Simulation summary

Task: estimate the HSE result for spinel MgTi₂O₄ (under uniaxial strain of +2% in the [001] direction) (remark: without LO-TO splitting).
Answer: highest zone-center phonon frequency 644 cm⁻¹

Task: estimate the rMS-RPBEl result for cubic LuNiZn₄ (space group F-43m).
Answer: computed band gap 0.0 eV

Task: estimate the r²SCAN result for Ca12Ag6Ga (space group Im-3).
Answer: field gradient Vzz (Ca) 1.20 ×10²¹ V/m², field gradient's asymmetry (Ca) 0.50, quadrupole coupling size (Ca) 1.18 MHz, highest NQR line (Ca) 0.246 MHz, field gradient Vzz (Ag) 7.40 ×10²¹ V/m² and field gradient's asymmetry (Ag) 0.37

Q: What does r²SCAN give for rhombohedral SbCrF₆ (space group R-3) (remark: doubtful: two programs disagree under PBEsol)?
A: The lattice constant a is 5.270 Å.

Task: estimate the r²SCAN+rVV10 result for a film of hexagonal Re (0001) on antifluorite Na₂Te (111).
Answer: shortest distance across 2.81 Å and interface dipole 3.20 eV

Q: What does r²SCAN+rVV10 give for orthorhombic BaSnS₂ (space group Pmc2₁)?
A: The band centre from the valence band top (filled shells, S 3p) is -2.46 eV.

Q: What does r²SCAN give for La2Pt2Sb (space group P4/mbm)?
A: The volume is 25 Å³ per atom.

Task: estimate the MACE-MPA-0 (machine-learned potential) result for tetragonal MnRhCoAl (space group P-42m).
Answer: transverse speed of sound in a polycrystal 3.365 km/s and elastic Debye temperature 476.2 K

Q: What does r²SCAN give for orthorhombic Zr₃AlN (space group Cmcm) (remark: metallic, and in good metals electrons carry most of the heat)?
A: The electronic thermal conductivity by Wiedemann Franz at 300 K is 23 W/(m K), the bulk over shear modulus is 1.50, the longitudinal sound speed is 6.79 km/s, the transverse sound speed is 4.04 km/s, the mean sound speed is 4.47 km/s, the Debye temperature is 513 K and the minimum lattice thermal conductivity is 1.2 W/(m K).

Task: estimate the r²SCAN+rVV10 result for a film of tetragonal AlGaAs₂ (100) [zincblende (110)] on cubic GaAs (110).
Answer: work of separation 1.86 J/m², shortest distance across 2.45 Å and interface dipole -0.0560 eV

Task: estimate the DFT-LDA result for rhombohedral RbIrSe₂ (space group R-3m).
Answer: computed smallest direct gap 1.031 eV

Q: What does r²SCAN give for the (001) monoclinic Mn₃Rh₄Pd₂Ga₂Ge surface (space group P2₁/m)?
A: The surface energy is 1.1 J/m².

Q: What does r²SCAN give for hexagonal CaRh₆SiSb₃ (space group P-6m2)?
A: The mean Bader charge (Ca) is 1.39 e, the mean Bader charge (Rh) is -0.48 e, the mean Bader charge (Si) is 0.81 e and the mean Bader charge (Sb) is 0.22 e.

Q: What does r²SCAN+U give for Na3Cr2VO6 (space group C2/m)?
A: The magnetisation is 0.38 T.

Task: estimate the r²SCAN result for tetragonal CaMgCdF₆ (space group P4₂nm).
Answer: distance to the next valence band 0.00 eV

Q: What does r²SCAN + SOC give for cubic ZrCoNi₄ (space group F-43m)?
A: The orbital moments (spins along a, Zr) is -0.002 μB, the orbital moments (spins along a, Co) is 0.073 μB and the orbital moments (spins along a, Ni) is 0.016 μB.

Q: What does r²SCAN+rVV10 give for triclinic C₆H₁₆GeI₂P₂ (space group P-1)?
A: The mean electron effective mass is 1.00 electron masses.

Task: estimate the r²SCAN result for tetragonal CaY₂Si₂ (space group P4/mbm).
Answer: shear modulus 51.8 GPa, Young's modulus 124 GPa, Poisson ratio 0.20, density 3.76 g/cm³, hydrostatic bulk modulus 69.5 GPa and universal anisotropy index 0.16

Q: What does r²SCAN give for monoclinic TlSc(CO₃)₂ (space group C2/c)?
A: The energy above hull is 0.0 meV/atom, the cohesive energy is 5.87 eV/atom, the density is 4.66 g/cm³ and the formation energy with spin-orbit coupling is -2.008 eV/atom.

Task: estimate the r²SCAN+rVV10 result for the (120) orthorhombic BaAg₂GeS₄ surface (space group Ama2) (remark: perhaps lowered by a distortion).
Answer: surface energy 0.6 J/m²

Task: estimate the HSE result for the Te 3d5/2 level in orthorhombic TlAgTeO₃ (space group Iba2).
Answer: binding energy from the valence band top 570.89 eV

Q: What does r²SCAN+U give for La3VO6 (space group Cmc21) (at 300 K)?
A: The median free path (heat carriers) is 36 nm, the median speed (heat carriers) is 2.6 km/s and the median lifetime (heat carriers) is 11 ps.

Task: estimate the r²SCAN+U result for rhombohedral Co₂FeSnO₆ (space group R3) (300 K).
Answer: lattice thermal conductivity (a) 14 W/(m K), lattice thermal conductivity (b) 14 W/(m K) and lattice thermal conductivity (c) 16 W/(m K)

Task: estimate the r²SCAN+rVV10 result for rhombohedral Tl₂HgSn₃Br₈ (space group R3m).
Answer: formation energy -0.7 eV per atom

Task: estimate the GGA-PBEsol result for LiCa2NTe (space group P4/mmm).
Answer: lowest optical phonon at the zone centre (negative if imaginary) 107.5 cm⁻¹

Task: estimate the DFT-LDA result for trigonal NbSn₃S₈ (space group P-3m1) (remark: doubtful: it relaxed to a cell whose proportions differ from the given one's by over 8%; without LO-TO splitting).
Answer: highest zone-center phonon frequency 339 cm⁻¹

Q: What does r²SCAN give for trigonal Ca₃Al₃TaSi₂O₁₄ (space group P321)?
A: The electrons per atom (filled shells, Al 3p) is 0.7, the band centre from the valence band top (filled shells, Al 3p) is -3.52 eV, the electrons per atom (filled shells, Ta 5d) is 2.3, the band centre from the valence band top (filled shells, Ta 5d) is -3.54 eV, the electrons per atom (filled shells, Si 3p) is 0.9 and the band centre from the valence band top (filled shells, Si 3p) is -3.86 eV.

Task: estimate the PBEsol+DMFT result for CrB-type VB (space group Cmcm) (biaxially strained by +2.4% in the (100) plane).
Answer: largest lasting moment of a d shell in the paramagnet 0.098 μB, largest instantaneous moment of a d shell 1.769 μB and mass enhancement of the quasiparticles 1.185

Task: estimate the HSE06 + SOC result for the InP–Al₀.₃₇₅Ga₀.₆₂₅P₀.₃₁₂₅Sb₀.₆₈₇₅ heterointerface (substrate: InP(001)).
Answer: electron barrier from the first layer into the second 0.653 eV, hole barrier from the first layer into the second -0.785 eV, computed first layer's gap 1.384 eV and computed second layer's gap 1.252 eV

Q: What does r²SCAN+U give for CrRhTaO6 (space group P42nm)?
A: The electrons per atom (filled shells, Cr 3d) is 4.0, the band centre from the Fermi level (filled shells, Cr 3d) is -2.96 eV, the electrons per atom (filled shells, Rh 4d) is 7.0, the band centre from the Fermi level (filled shells, Rh 4d) is -3.29 eV, the electrons per atom (filled shells, Ta 5d) is 2.3 and the band centre from the Fermi level (filled shells, Ta 5d) is -5.21 eV.

Task: estimate the r²SCAN result for Hf4ZnC2 (space group Cmcm).
Answer: reflectance (450 nm) 40 %, reflectance (550 nm) 38 %, reflectance (633 nm) 43 % and reflectance (650 nm) 44 %

Q: What does r²SCAN+rVV10 give for monoclinic Cs₃Sr₂US₆ (space group C2/m)?
A: The sizes of spin moments (with spin-orbit coupling, U) is 1.10 μB and the net spin moment (with spin-orbit coupling) is 0.93 μB per formula unit.